Simulation summary

monoclinic hafnium dioxide (space group P21/c, no. 14), lithium–nitrogen complex (Li_i–N_O) by HSE => metastable (3+/4+) transition level above the valence band 1.26 eV, metastable (3+/4+) transition level below the conduction band 4.43 eV, metastable (1+/2+) double donor level above the valence band 1.46 eV, metastable (1+/2+) double donor level below the conduction band 4.23 eV, metastable (0/1+) donor level above the valence band 1.41 eV, metastable (0/1+) donor level below the conduction band 4.27 eV